First-principles data

tetragonal V2W (I4/mmm) (in the Ta2W lattice) was studied in PBEsol+DMFT, where its γel equals 14.586 mJ/(mol K²). orthorhombic CoIr3 (Cmmm) was studied in DFT (r2SCAN), where its formation energy relative to the convex hull equals 21 meV per atom, its atomisation energy per atom equals 6.50 eV atom⁻¹, its total DOS at the Fermi energy equals 0.93 per eV per atom, its bare electronic specific heat coefficient γ equals 8.76 mJ/(mol K²), its ρ_calc equals 19.42 g/cm3 and its formation energy with SOC equals 0.011 eV atom⁻¹. alpha-WB (I41/amd) was studied in DFT (r2SCAN), where its formation energy relative to the convex hull equals 0.0 meV per atom, its atomisation energy per atom equals 7.46 eV atom⁻¹, its total DOS at the Fermi energy equals 0.28 per eV per atom, its bare electronic specific heat coefficient γ equals 1.32 mJ/(mol K²), its ρ_calc equals 15.63 g/cm3 and its formation energy with SOC equals -0.356 eV atom⁻¹. In experiments on it, the cohesive energy is 7.73 eV per atom (tetragonal, atomization energy from thermochemical data at 298 K), the Sommerfeld coefficient is 2.12 mJ/(mol K²), the density is 15.74 g/cm³ (δ, tetragonal) and the formation enthalpy is -66.1 kJ/mol (tetragonal, 298 K). tetragonal AuSn5Te4 (I4/mmm) was studied in r2SCAN+rVV10, where its formation energy relative to the convex hull equals 63 meV per atom, its atomisation energy per atom equals 3.31 eV atom⁻¹, its total DOS at the Fermi energy equals 0.28 per eV per atom, its bare electronic specific heat coefficient γ equals 6.6 mJ/(mol K²), its ρ_calc equals 7.35 g/cm3 and its formation energy with SOC equals -0.180 eV atom⁻¹. Within r2SCAN+rVV10, rhombohedral tantalum disulfide (TaS2) (R-3m) is found to have a vibrational entropy S_vib at T = 50 K of 8.1 J/(mol K), a vibrational entropy S_vib at T = 100 K of 24.3 J/(mol K), a vibrational entropy S_vib at T = 200 K of 56.7 J/(mol K), a vibrational entropy S_vib at T = 298 K of 81.6 J/(mol K), a vibrational entropy S_vib at T = 600 K of 130.5 J/(mol K) and a vibrational entropy S_vib at T = 1000 K of 168.0 J/(mol K). When TaS2 (hexagonal) is measured, the standard entropy is 75.3 J/(mol K) (298 K). Within DFT (r2SCAN), hexagonal NaZn4Sb3 (P63/mmc) is found to have a formation energy relative to the convex hull of 10 meV per atom, an atomisation energy per atom of 2.01 eV atom⁻¹, a total DOS at the Fermi energy of 0.04 per eV per atom, a bare electronic specific heat coefficient γ of 0.80 mJ/(mol K²), a ρ_calc of 5.44 g/cm3 and a formation energy with SOC of -0.190 eV atom⁻¹. ZnNi5 (R32) was studied in PBEsol+DMFT, where its γel equals 82.26 mJ/(mol K²). tetragonal Cu4AgZn4Ga (P4/m) was studied in a learned potential, quasi-harmonic to first order, at constant pressure, without any electrons' part, on a structure that the potential relaxed and DFT didn't, where its heat capacity at constant pressure at 300 K by a learned potential equals 250 J/(mol K). Within PBEsol+DMFT, monoclinic Co3NiAl2 (Cm) is found to have a γel of 34.362 mJ/(mol K²). Within PBEsol+DMFT, orthorhombic CuO2F (C2221) is found to have a γel of 2.240 mJ/(mol K²). Within DFT (r2SCAN), trigonal Y9Al3O2 (P-3m1) is found to have a formation energy relative to the convex hull of 49 meV per atom, an atomisation energy per atom of 4.91 eV atom⁻¹, a total DOS at the Fermi energy of 0.62 per eV per atom, a bare electronic specific heat coefficient γ of 20.4 mJ/(mol K²) and a ρ_calc of 4.67 g/cm3. Within DFT (r2SCAN), orthorhombic Mg2Rh3Sn (Cmmm) is found to have a formation energy relative to the convex hull of 40 meV per atom, an atomisation energy per atom of 4.46 eV atom⁻¹, a total DOS at the Fermi energy of 0.26 per eV per atom, a bare electronic specific heat coefficient γ of 3.60 mJ/(mol K²), a ρ_calc of 8.60 g/cm3 and a formation energy with SOC of -0.620 eV atom⁻¹. cubic Ti3InB (Pm-3m) was studied in DFT (r2SCAN), where its formation energy relative to the convex hull equals 21 meV per atom, its atomisation energy per atom equals 5.00 eV atom⁻¹, its total DOS at the Fermi energy equals 0.29 per eV per atom, its bare electronic specific heat coefficient γ equals 3.40 mJ/(mol K²) and its ρ_calc equals 5.54 g/cm3. Within PBEsol+DMFT, trigonal PtPd2 (P-3m1) is found to have a γel of 11.892 mJ/(mol K²). monoclinic Au6Sn2Ge (C2/m) was studied in DFT (r2SCAN), where its formation energy relative to the convex hull equals 110 meV per atom, its atomisation energy per atom equals 3.39 eV atom⁻¹, its total DOS at the Fermi energy equals 0.35 per eV per atom, its bare electronic specific heat coefficient γ equals 7.38 mJ/(mol K²), its ρ_calc equals 13.04 g/cm3 and its formation energy with SOC equals 0.056 eV atom⁻¹. trigonal Ni2Li (P-3m1) was studied in PBEsol+DMFT, where its γel equals 39.63 mJ/(mol K²).